DFT results

Compound & Space group & Case & Theory & Work function [eV] \\
\hline
monoclinic As3 Ba1 & P2_1/c & (0 1 0) face, t_film = 11.7 Å & r2SCAN & 3.96 \\